First-principles data

Task: estimate the r2SCAN result for LuCoGa₅ (P4/mmm).
Answer: volume of the unit cell (Z = 1) 114.5 Å³ and volume per atom 16.35 Å³